CdLi4O3 (R-3m, no. 166) by r2SCAN meta-GGA -> shortest Li–O distance 1.96 Å, shortest Cd–O distance 2.36 Å
Al2AgY (R-3m, no. 166) by r2SCAN meta-GGA -> shortest Ag–Al distance 2.70 Å, shortest Y–Al distance 3.17 Å, shortest Y–Ag distance 3.21 Å
CdAg2Br5 (Cmcm, no. 63) by r2SCAN+rVV10 -> shortest Ag–Br distance 2.60 Å, shortest Cd–Br distance 2.69 Å
ZnCrMg14 (P-6m2, no. 187) by r2SCAN meta-GGA -> nearest-neighbour Mg–Mg distance 3.06 Å, shortest Mg–Zn distance 3.06 Å, shortest Mg–Cr distance 3.09 Å
TlPr2 (Pmmn, no. 59) by r2SCAN meta-GGA -> shortest Pr–Tl distance 3.16 Å, nearest-neighbour Pr–Pr distance 3.25 Å
Sr6Si2ON (Fm-3m, no. 225) by r2SCAN+rVV10 -> shortest Sr–N distance 2.52 Å, shortest Sr–O distance 2.55 Å, shortest Sr–Si distance 3.58 Å
PbAg2SiF8 (P2/m, no. 10) by r2SCAN meta-GGA -> shortest Si–F distance 1.68 Å, shortest Ag–F distance 2.36 Å, shortest Pb–F distance 2.49 Å
HgZnSe2 (R3m) by r2SCAN+rVV10 -> shortest Zn–Se distance 2.43 Å, shortest Hg–Se distance 2.62 Å
La5P4Se (Immm, no. 71) by r2SCAN+rVV10 -> shortest La–P distance 2.94 Å, shortest La–Se distance 3.02 Å
Co9Hf2Y (R-3m, no. 166) by r2SCAN meta-GGA -> nearest-neighbour Co–Co distance 2.40 Å, shortest Hf–Co distance 2.79 Å, shortest Y–Co distance 2.82 Å
Y8Ge3Te4S (R-3m, no. 166) by r2SCAN+rVV10 -> shortest Y–Ge distance 2.85 Å, shortest Y–S distance 2.88 Å, shortest Y–Te distance 3.11 Å
InPbIO6 (P312, no. 149) by r2SCAN meta-GGA -> shortest I–O distance 1.90 Å, shortest In–O distance 2.16 Å, shortest Pb–O distance 2.56 Å
GaPdNi2 (P4/mmm, no. 123) by r2SCAN meta-GGA -> nearest-neighbour Ni–Ni distance 2.58 Å, shortest Pd–Ga distance 2.58 Å
PaYbSr2O6 (R-3m, no. 166) by r2SCAN meta-GGA -> shortest Pa–O distance 2.16 Å, shortest Yb–O distance 2.18 Å, shortest Sr–O distance 2.69 Å
RuCuZnGa (F-43m) by r2SCAN meta-GGA -> shortest Cu–Zn distance 2.57 Å, shortest Ru–Ga distance 2.57 Å, shortest Ru–Zn distance 2.57 Å
VNbO5 (P4/nmm, no. 129) by r2SCAN meta-GGA -> shortest V–O distance 1.70 Å, shortest Nb–O distance 1.77 Å
In3Ta4Ti2C3 (C2/c, no. 15) by r2SCAN meta-GGA -> shortest Ta–C distance 2.15 Å, shortest Ti–C distance 2.15 Å, shortest Ti–In distance 3.00 Å
Cd5TeSe4 (P3m1, no. 156) by r2SCAN+rVV10 -> shortest Cd–Se distance 2.64 Å, shortest Cd–Te distance 2.77 Å
SrCd(SO4)2 (P-3) by r2SCAN meta-GGA -> shortest S–O distance 1.48 Å, shortest Cd–O distance 2.27 Å, shortest Sr–O distance 2.74 Å
Li3VO4·6H2O (R3, no. 146) by r2SCAN meta-GGA -> shortest O–H distance 0.99 Å, shortest V–O distance 1.71 Å, shortest Li–O distance 1.98 Å
Ag2CuSr2 (C2/m, no. 12) by r2SCAN meta-GGA -> shortest Cu–Ag distance 2.60 Å, shortest Sr–Ag distance 3.21 Å, shortest Sr–Cu distance 3.26 Å
PbBa3F8 (I4/mmm, no. 139) by r2SCAN meta-GGA -> shortest Pb–F distance 2.60 Å, shortest Ba–F distance 2.67 Å
Sn2PtBaSi (I4mm, no. 107) by r2SCAN meta-GGA -> shortest Pt–Si distance 2.36 Å, shortest Pt–Sn distance 2.73 Å, shortest Ba–Si distance 3.49 Å
C2H2BF3IN (P21/c) by r2SCAN+rVV10 -> shortest C–H distance 1.09 Å, shortest C–N distance 1.15 Å, shortest B–F distance 1.37 Å, shortest C–I distance 2.15 Å
Ba5Sr2Au (Cmc21) by r2SCAN meta-GGA -> shortest Sr–Au distance 3.40 Å, shortest Ba–Au distance 3.42 Å, nearest-neighbour Ba–Ba distance 4.17 Å
Ni3Pt (Imm2) by r2SCAN meta-GGA -> nearest-neighbour Ni–Ni distance 2.53 Å, shortest Ni–Pt distance 2.54 Å
TiGdNaO4 (P4/nmm, no. 129) by r2SCAN meta-GGA -> shortest Ti–O distance 1.75 Å, shortest Gd–O distance 2.22 Å, shortest Na–O distance 2.29 Å
Cs2Rb6KF (P1) by r2SCAN meta-GGA -> shortest Rb–F distance 2.74 Å, nearest-neighbour Rb–Rb distance 3.91 Å, shortest Rb–K distance 4.78 Å, shortest Cs–Rb distance 5.06 Å, shortest Cs–K distance 5.10 Å
CaSO4·2H2O (C2/c) by r2SCAN+rVV10 -> shortest H–O distance 0.97 Å, shortest S–O distance 1.48 Å, shortest Ca–O distance 2.34 Å
TlCsIBr (R3m, no. 160) by r2SCAN+rVV10 -> shortest Tl–Br distance 3.38 Å, shortest Tl–I distance 3.47 Å, shortest Cs–Br distance 3.57 Å
AlTe2 (C2/m, no. 12) by r2SCAN+rVV10 -> shortest Al–Te distance 2.65 Å
Sn4Y5 (Pnma, no. 62) by r2SCAN meta-GGA -> nearest-neighbour Sn–Sn distance 3.04 Å, shortest Y–Sn distance 3.07 Å